triclinic C7H7KO6S (P-1) by r2SCAN+rVV10 => elastic tensor component C11 23.6 GPa, elastic tensor component C12 17.4 GPa, elastic tensor component C13 7.4 GPa, elastic tensor component C22 39.9 GPa, elastic tensor component C23 12.8 GPa, elastic tensor component C33 46.6 GPa
orthorhombic Cr2CN (Pmm2) by r²SCAN => elastic tensor component C11 917 GPa, elastic tensor component C12 131 GPa, elastic tensor component C13 128 GPa, elastic tensor component C22 639 GPa, elastic tensor component C23 140 GPa, elastic tensor component C33 684 GPa
orthorhombic C12H14CuN4O4 (Fdd2) by r2SCAN+rVV10 => elastic tensor component C44 0.6 GPa, elastic tensor component C55 6.5 GPa, elastic tensor component C66 14.7 GPa
BaZnO2 (Pnma) by r²SCAN => elastic tensor component C44 33.1 GPa, elastic tensor component C55 32.3 GPa, elastic tensor component C66 31.8 GPa
rhombohedral BaYTe2 (R-3m) by r2SCAN+rVV10 => elastic tensor component C11 80.2 GPa, elastic tensor component C12 23.1 GPa, elastic tensor component C13 38.7 GPa, elastic tensor component C33 74.1 GPa, elastic tensor component C44 43.0 GPa, elastic tensor component C14 19.1 GPa
ScMgAu2 (P4/mmm) by r²SCAN => elastic tensor component C11 125 GPa, elastic tensor component C12 77.8 GPa, elastic tensor component C13 83.6 GPa, elastic tensor component C33 127 GPa, elastic tensor component C44 49.3 GPa, elastic tensor component C66 58.4 GPa
hexagonal Ho3CuSiS7 (P63) by r²SCAN => elastic tensor component C11 140 GPa, elastic tensor component C12 44.6 GPa, elastic tensor component C13 57.6 GPa, elastic tensor component C33 89.5 GPa, elastic tensor component C44 41.8 GPa
tetragonal Cu3Sn (I4/mmm) by r²SCAN => elastic tensor component C11 161 GPa, elastic tensor component C12 109 GPa, elastic tensor component C13 109 GPa, elastic tensor component C33 162 GPa, elastic tensor component C44 60.0 GPa, elastic tensor component C66 54.9 GPa
triclinic C12H24Cl2CuMn2N4O8 (P-1) by r2SCAN+rVV10 => elastic tensor component C45 0.6 GPa, elastic tensor component C46 -3.6 GPa, elastic tensor component C56 -1.9 GPa
orthorhombic SrGdCuSe3 (Pnma) by r2SCAN+rVV10 => elastic tensor component C11 97.6 GPa, elastic tensor component C12 22.6 GPa, elastic tensor component C13 33.2 GPa, elastic tensor component C22 119 GPa, elastic tensor component C23 36.0 GPa, elastic tensor component C33 77.3 GPa
monoclinic Ni5Te2O12 (C2) by r2SCAN+U => elastic tensor component C11 309 GPa, elastic tensor component C12 84.7 GPa, elastic tensor component C13 73.7 GPa, elastic tensor component C22 241 GPa, elastic tensor component C23 40.2 GPa, elastic tensor component C33 174 GPa
orthorhombic AgZnAl14 (Amm2) by r²SCAN => elastic tensor component C11 144 GPa, elastic tensor component C12 63.7 GPa, elastic tensor component C13 63.5 GPa, elastic tensor component C22 145 GPa, elastic tensor component C23 70.3 GPa, elastic tensor component C33 143 GPa
Ca3Fe2TiO8 (P21) by r2SCAN+U => elastic tensor component C11 254 GPa, elastic tensor component C12 103 GPa, elastic tensor component C13 120 GPa, elastic tensor component C22 247 GPa, elastic tensor component C23 98.4 GPa, elastic tensor component C33 226 GPa
rhombohedral Sr3Au2Al7 (R-3m) by r²SCAN => elastic tensor component C11 114 GPa, elastic tensor component C12 31.8 GPa, elastic tensor component C13 41.0 GPa, elastic tensor component C33 134 GPa, elastic tensor component C44 45.3 GPa, elastic tensor component C14 -4.1 GPa
monoclinic RbC4O2N2H3S (C2/m) by r²SCAN => elastic tensor component C11 20.0 GPa, elastic tensor component C12 5.5 GPa, elastic tensor component C13 12.0 GPa, elastic tensor component C22 85.7 GPa, elastic tensor component C23 14.1 GPa, elastic tensor component C33 36.0 GPa
tetragonal Ti2NiZn2 (P4/nmm) by r²SCAN => elastic tensor component C11 181 GPa, elastic tensor component C12 97.3 GPa, elastic tensor component C13 110 GPa, elastic tensor component C33 161 GPa, elastic tensor component C44 92.6 GPa, elastic tensor component C66 80.6 GPa
tetragonal Sr4SnS5 (I4) by r2SCAN+rVV10 => elastic tensor component C16 -14.6 GPa
hexagonal Na3Ca3AlP4 (P63mc) by r²SCAN => elastic tensor component C11 80.6 GPa, elastic tensor component C12 31.6 GPa, elastic tensor component C13 21.3 GPa, elastic tensor component C33 94.8 GPa, elastic tensor component C44 24.3 GPa
orthorhombic Sc3RhSi3 (Pnma) by r²SCAN => elastic tensor component C44 89.4 GPa, elastic tensor component C55 90.5 GPa, elastic tensor component C66 87.5 GPa
hexagonal Hf4GaC2S (P-6m2) by r²SCAN => elastic tensor component C11 331 GPa, elastic tensor component C12 76.8 GPa, elastic tensor component C13 88.0 GPa, elastic tensor component C33 302 GPa, elastic tensor component C44 126 GPa
orthorhombic ScAlN2 (Pmc21) by r²SCAN => elastic tensor component C44 115 GPa, elastic tensor component C55 96.4 GPa, elastic tensor component C66 27.9 GPa
Pb3O2Br2 (Pnma) by r2SCAN+rVV10 => elastic tensor component C44 8.0 GPa, elastic tensor component C55 13.0 GPa, elastic tensor component C66 11.7 GPa
tetragonal Ni8In (I4/mmm) by r²SCAN => elastic tensor component C11 323 GPa, elastic tensor component C12 96.1 GPa, elastic tensor component C13 157 GPa, elastic tensor component C33 266 GPa, elastic tensor component C44 119 GPa, elastic tensor component C66 49.7 GPa
Sc2Zr3In3 (Pmmm) by r²SCAN => elastic tensor component C44 67.5 GPa, elastic tensor component C55 67.3 GPa, elastic tensor component C66 43.9 GPa
triclinic Na4Sn4(C2O4)3F6 (P-1) by r²SCAN => elastic tensor component C44 8.6 GPa, elastic tensor component C55 12.6 GPa, elastic tensor component C66 21.3 GPa, elastic tensor component C14 12.1 GPa, elastic tensor component C15 12.1 GPa, elastic tensor component C16 3.9 GPa
trigonal Ba4Cr2TaS9 (P321) by r²SCAN => elastic tensor component C11 89.1 GPa, elastic tensor component C12 31.4 GPa, elastic tensor component C13 30.3 GPa, elastic tensor component C33 124 GPa, elastic tensor component C44 27.9 GPa, elastic tensor component C14 -2.4 GPa
rhombohedral Ba6RhPd2Ag (R3) by r²SCAN => elastic tensor component C11 29.9 GPa, elastic tensor component C12 14.7 GPa, elastic tensor component C13 13.5 GPa, elastic tensor component C33 29.4 GPa, elastic tensor component C44 10.8 GPa, elastic tensor component C14 -0.6 GPa
C7H14ClNO6 (P-1) by r2SCAN+rVV10 => elastic tensor component C24 -1.3 GPa, elastic tensor component C25 -2.3 GPa, elastic tensor component C26 3.2 GPa, elastic tensor component C34 2.0 GPa, elastic tensor component C35 -5.2 GPa, elastic tensor component C36 3.0 GPa
tetragonal Mg2WPd9 (P4/mmm) by r²SCAN => elastic tensor component C11 221 GPa, elastic tensor component C12 152 GPa, elastic tensor component C13 130 GPa, elastic tensor component C33 208 GPa, elastic tensor component C44 90.6 GPa, elastic tensor component C66 101 GPa
gamma-NaAlO2 by r²SCAN => elastic tensor component C11 109 GPa, elastic tensor component C12 51.5 GPa, elastic tensor component C13 83.5 GPa, elastic tensor component C33 169 GPa, elastic tensor component C44 68.1 GPa, elastic tensor component C66 41.6 GPa
orthorhombic RhSb2 (Pnnm) by r²SCAN => elastic tensor component C44 45.3 GPa, elastic tensor component C55 83.1 GPa, elastic tensor component C66 101 GPa
monoclinic Bi2CuMnO6 (C2) by r2SCAN+U => elastic tensor component C44 48.9 GPa, elastic tensor component C55 20.0 GPa, elastic tensor component C66 47.4 GPa, elastic tensor component C15 -19.4 GPa, elastic tensor component C25 -2.7 GPa, elastic tensor component C35 -33.1 GPa